Calculated properties

- rhombohedral AlAsGaP in R3m: r2SCAN unit-cell volume (hexagonal axes) 259.2 Å³, number of atoms in the cell 12
- orthorhombic Ca3Mg4Si4 in Immm: PBEsol volume of the conventional unit cell (22 atoms) 472.3 Å³, volume per atom 21.47 Å³
- tetragonal Ca2Mn5Sn3 in I4/mmm: r2SCAN conventional cell volume (Z = 2) 436.0 Å³, volume per atom 21.80 Å³
- rhombohedral O3SnZn in R32: PBE conventional cell volume (hexagonal axes) 357.0 Å³, number of formula units Z 6, volume per atom 11.90 Å³
- rhombohedral As2Ga7P2Sb3 in R3m: PBEsol unit cell volume (hexagonal axes, Z = 3) 1024 Å³
- LaScPt2Ge2 in P-3m1: PET-OMAD-S (machine-learned potential) conventional cell volume 116.1 Å³, number of formula units Z 1
- cubic Pb3Te4Zn in P-43m: TPSS unit cell volume 346.1 Å³, number of atoms in the cell 8, volume per atom 43.27 Å³
- CaIrGa5 in P4/mmm: r2SCAN unit-cell volume (Z = 1) 127.8 Å³, volume per atom 18.26 Å³
- trigonal Ga5In3N8 in P3m1: PET-OMat-S (machine-learned potential) unit-cell volume 213.6 Å³, number of formula units Z 1
- monoclinic Ag2Te3Zr in C2/m: r2SCAN volume of the unit cell 687.6 Å³, number of formula units Z 4, volume per atom 28.65 Å³
- tetragonal HfInIr2 in P4/mmm: LDA cell volume V (Z = 1) 65.40 Å³
- Ba4SeS5 in Cm: r2SCAN+D3(BJ)-ATM volume of the unit cell 594.9 Å³, number of formula units Z 2
- Tm2O2Se in P-3m1: PBEsol cell volume V (5 atoms) 82.00 Å³, volume per atom 16.40 Å³
- monoclinic AgAl3Co2 in Cm: PBE unit cell volume (12 atoms) 163.4 Å³
- orthorhombic Li2MnO4Si in Fmm2: PET-OMat-S (machine-learned potential) unit cell volume (32 atoms) 346.4 Å³
- Bh CoPt in P-6m2: PBEsol cell volume V (Z = 1) 26.26 Å³